Calculated properties

compound & symmetry & system & theory & result \\
\hline
Sn$_2$Ag$_3$Sr$_2$ & #12 & - & r2SCAN & energy above the ground-state hull 89 meV/atom; atomization energy per atom 3.08 eV atom⁻¹; density of states at the Fermi level 0.24 per eV per atom; band value of the electronic specific heat coefficient 3.92 mJ/(mol K²); mass density 6.66 g cm⁻³; formation energy with SOC -0.406 eV atom⁻¹ \\
GaZr$_6$C$_4$ & #63 & - & r2SCAN, quasi-harmonic to first order, at constant pressure, with the electrons' part, if any & heat capacity at constant pressure at room temperature (r2SCAN) 228 J/(mol K) \\
HfSc$_3$Si$_4$O$_{13}$N & #12 & - & first-order quasi-harmonic phonons in HSE06 (with r2SCAN's k-mesh correction) & orientationally averaged CLTE at room temperature calculated with HSE06 2.7 10⁻⁶/K; mean linear thermal expansion coefficient from 300 to 1000 K calculated with HSE06 4.0 10⁻⁶/K; HSE06-calculated mean Grüneisen constant at room temperature 0.60; HSE06 thermal pressure coefficient at room temperature 1.42 MPa/K; Reuss bulk modulus B$_R$ at room temperature (HSE06) 173.7 GPa; isobaric molar heat capacity at room temperature using the HSE06 hybrid functional 365 J/(mol K) \\
Ni$_4$Zr$_2$HfGe$_4$ & #71 & +0.5% uniaxial strain along [100] & PBEsol+DMFT & Sommerfeld coefficient γ 11.37 mJ/(mol K²) \\
AuAgSbTe$_3$ & #11 & - & r2SCAN+rVV10 & energy above the ground-state hull 45 meV/atom; atomization energy per atom 2.94 eV atom⁻¹; density of states at the Fermi level 0.38 per eV per atom; band value of the electronic specific heat coefficient 5.46 mJ/(mol K²); mass density 8.15 g cm⁻³; formation energy with SOC -0.053 eV atom⁻¹ \\
BiIn$_2$Au$_3$ & #63 & - & r2SCAN & energy above the ground-state hull 4 meV/atom; atomization energy per atom 3.08 eV atom⁻¹; density of states at the Fermi level 0.30 per eV per atom; band value of the electronic specific heat coefficient 4.32 mJ/(mol K²); mass density 12.12 g cm⁻³; formation energy with SOC -0.185 eV atom⁻¹ \\
HgPd$_4$Li$_2$Ge & #166 & - & r2SCAN & energy above the ground-state hull 0.0 meV/atom; atomization energy per atom 3.48 eV atom⁻¹; density of states at the Fermi level 0.43 per eV per atom; band value of the electronic specific heat coefficient 8.08 mJ/(mol K²); mass density 10.06 g cm⁻³; formation energy with SOC -0.505 eV atom⁻¹ \\
Pb$_3$Zr$_5$As & #193 & - & r2SCAN & energy above the ground-state hull 0.0 meV/atom; atomization energy per atom 5.08 eV atom⁻¹; density of states at the Fermi level 0.44 per eV per atom; band value of the electronic specific heat coefficient 9.27 mJ/(mol K²); mass density 9.56 g cm⁻³; formation energy with SOC -0.668 eV atom⁻¹ \\